DFT (r2SCAN) run on AcRhSi3(10-2) surface in C2/m, No. 12 finished: work function = 3.67 eV
GLLB-SC run on Ba2ZnTe2F2 in P-4m2, No. 115, +2.25% shear deformation between [001] and [100] finished: calculated electronic band gap = 2.71 eV
DFT (r2SCAN) run on C in place of N at the interface of Pd(001) on GaN(0001), 0.71×10¹⁴ per cm² (remark: the reference site may not be converged; an idealized interface; this method failed its lab check on Si and Ge) finished: segregation energy E_seg from the GaN interior = -0.88 eV
DFT (PBEsol) run on GaBP2 in P-4m2, No. 115, (110) in-plane biaxial strain of -1.2% (remark: without LO-TO splitting) finished: highest optical phonon frequency at Γ = 684 cm-1
r²SCAN+rVV10 run on C18H22CoN4O16 in P-1, No. 2 finished: width of the fully spin-polarized energy window below the VBM = 0.73 eV, width of the fully spin-polarized energy window above the CBM = 0.00 eV
DFT (r2SCAN) run on MoMnGa in I4mm, No. 107 finished: ρ × λ (worst axis) = 596 ×10⁻¹⁶ Ω m²
r²SCAN, harmonic run on ZnAlON in P3m1, No. 156 finished: lowest Γ-point optical phonon frequency (r2SCAN, negative if imaginary) = 154 cm-1, largest vibrational wavenumber at the Brillouin-zone centre (r2SCAN, LO shift omitted) = 678 cm-1, r2SCAN frequency of the softest cell-doubling mode (imaginary shown as negative) = 89 cm-1, largest-magnitude imaginary frequency in the r2SCAN phonon spectrum (shown as negative, 0 if none) = 0 cm-1, max. phonon freq. (r2SCAN) = 829 cm-1, mean vibrational frequency from the r²SCAN functional = 428 cm-1
r²SCAN + spin-orbit coupling run on CrNi2Pd in P4/mmm, No. 123 finished: magnetic polarization J (spin only) = 0.17 T
r²SCAN with HSE06 band edges run on La2Si2O7 in P1, No. 1, O-site F, under growth conditions most conducive to the defect, on the 1a site at (0.64, 0.04, 0.01) (remark: further charges may be stable) finished: defect formation energy at the valence band maximum (q = +1) = -3.13 eV
r²SCAN + spin-orbit coupling run on Fe2CoNi5 in Pbam, No. 55 finished: magnetic anisotropy constant K = 0.052 MJ/m³, magnetic anisotropy energy (MAE) = 0.0035 meV per magnetic atom, magnetic anisotropy field HK = 0.086 T, magnetic hardness parameter √(K/(μ₀M_s²)) = 0.17, upper bound on (BH)_max = 98 kJ/m³, magnetic polarization J (spin only) = 1.52 T
SevenNet-0 (machine-learned potential) run on Ba3Hf2ZrO9 in P-3m1, No. 164 finished: arithmetic mean of the Voigt and Reuss shear moduli = 94.31 GPa, isotropic Young's modulus in the Voigt–Reuss–Hill (VRH) scheme = 236.2 GPa, elastic stiffness coefficient c11 = 281.7 GPa, elastic stiffness coefficient c12 = 94.65 GPa, elastic stiffness coefficient c13 = 100.5 GPa, elastic stiffness coefficient c33 = 275.8 GPa
DFT (r2SCAN) run on YSc2RhGa3Ge2 in Amm2 finished: interband ε2 at 0.5 eV = 26, interband ε2 at 0.75 eV = 9.5, interband ε2 at 1 eV = 13, interband ε2 at 1.25 eV = 19, interband ε2 at 1.5 eV = 21, interband ε2 at 2 eV = 21
hybrid DFT (HSE06) run on Ba4Ru3OsO12 in R-3m, No. 166 finished: calculated smallest direct band-gap energy Eg,dir = 1.35 eV
PBEsol+DMFT at 600 K with a fixed double counting, paramagnetic run on Fe2NiPdAl4 in P4/mmm, No. 123, double counting: fixed, bands: pbesol, kelvin: 600 finished: calculated paramagnetic-phase band gap from dynamical mean-field theory = 0.0 eV, DMFT mass enhancement = 2.23, γ_DMFT per f.u. = 30.2 mJ/(mol K²), maximum persistent local magnetic moment along one axis in the paramagnetic state (DMFT) = 0.99 Bohr magnetons, largest instantaneous local magnetic moment along one axis from DMFT = 1.89 Bohr magnetons
DFT (PBEsol) run on BiSbIn2O6 in Pmn21, No. 31 finished: volume per atom = 13.5 Å³/atom
DFT (r2SCAN) run on Hf3ZnC2 in P63/mmc, No. 194 finished: ρ × λ (worst axis) = 58.8 ×10⁻¹⁶ Ω m²
optB86b-vdW run on Mg2RhAl3 in P63/mmc, No. 194 finished: E_form = -0.42 eV per atom
DFT (r2SCAN) run on Fe5CoB2 in Amm2, (017) surface finished: γ_surf = 2.60 J m⁻²
hybrid DFT (HSE06) run on L12 UIr3(111) surface, film thickness 4.6 Å (remark: doubtful: it includes the strain energy of another functional's geometry) finished: γ_surf = 2.38 J m⁻²
DFT-LDA run on trigonal BaSi2 finished: D(E) averaged from about 0.2 eV below to about 0.2 eV above EF = 0.327 states/eV per atom, mean Fermi velocity ⟨vF⟩ = 5.676 10⁵ m/s, direction-averaged Drude plasma frequency = 3.774 eV, Drude plasma frequency for light polarized in the basal plane = 3.979 eV, free-carrier plasma energy in the c direction = 3.326 eV, direction-averaged ρλ = 24.32 10⁻¹⁶ Ω m²
r²SCAN+rVV10 run on HfTiS6 in Pm finished: second-order elastic constant C44 = 20.9 GPa, second-order elastic constant C55 = 10.6 GPa, second-order elastic constant C66 = 35.9 GPa, second-order elastic constant C15 = -0.4 GPa, second-order elastic constant C25 = 0.6 GPa, second-order elastic constant C35 = 1.5 GPa
PET-MAD-S 1.6 (machine-learned potential) run on Hg3Zn5S7Se in P3m1 finished: elastic stiffness coefficient c44 = 18.83 GPa, isotropic Poisson ratio (VRH) = 0.342, longitudinal wave speed cL in a polycrystal = 4.060 km/s, transverse acoustic velocity vT in polycrystalline form = 1.992 km/s, θD from elastic constants = 236.7 K
DFT (r2SCAN) run on La4RhPt2 in C2/m finished: shear modulus G = 15.1 GPa, modulus of elasticity = 40.9 GPa, transverse contraction ratio = 0.35, theoretical density = 8.49 g/cm3, hydrostatic bulk modulus = 44.1 GPa, universal anisotropy factor AU = 0.96
hybrid DFT (HSE06) run on Cd5STeSe3 in P1 finished: E_form = -0.73 eV per atom
DFT (r2SCAN) run on NaHg6Tl in P4/mmm, No. 123 finished: average Na Bader charge = 0.83 e, average Hg Bader charge = -0.19 e, average Tl Bader charge = 0.31 e
DFT (r2SCAN) run on Cd4Al2AsPN8 in Pm, No. 6 finished: volume per atom = 12.5 Å³/atom
r²SCAN+rVV10 run on Ba2BeSb2 in Ibam, No. 72 finished: E_form = -0.96 eV per atom
r²SCAN+rVV10 run on MnHfSe4 in P2/m, No. 10 finished: max. atomic-sphere spin moment ms = 3.28 Bohr magnetons
hybrid DFT (HSE06) run on MgSnP, (10-11)-oriented film, thickness t ≈ 8 Å (ordered-cell indices), Pb substitution at the outermost Sn sites finished: calculated electronic band gap = 0.00 eV
DD-RSH-CAM run on Ca(SCN)2 in C2/c, No. 15, Ca-site Li (remark: further charges may be stable) finished: ε(1−/0) − Ev = 1.19 eV, Ec − ε(1−/0) = 4.75 eV
DFT (r2SCAN) run on LiSr2Pt2Al in Ibam, No. 72 finished: wavelength of the reflectance dip = 440 nm, reflectivity at the dip = 37 %
r²SCAN shifted to the HSE06 gap run on K4PaNb3O12 in Im-3m finished: absorption threshold for vertical transitions at α = 10 μm⁻¹ = 4.30 eV, absorption coefficient at 589 nm from direct transitions = 0.00 per μm, η_max of an ideal 0.5 μm thick solar cell (direct transitions only) = 0.5 %